{"compound": "AuCuSn2", "space_group": "Pmma", "method": "PBEsol", "cell volume (8 atoms) [Å³]": 164.3}
{"compound": "Li2MoO3(TeO3)", "space_group": "P21/c", "method": "MS2", "cell volume (40 atoms) [Å³]": 482.8}